## La$_{2}$Ni$_{4}$CuGe$_{3}$ (112) (P4mm), slab: large
r2SCAN results
adsorption energy of H2O by r2SCAN: -0.92 eV
adsorption energy of NH3 by r2SCAN: -1.00 eV
adsorption energy of H2O less that of NH3 by r2SCAN: 0.080 eV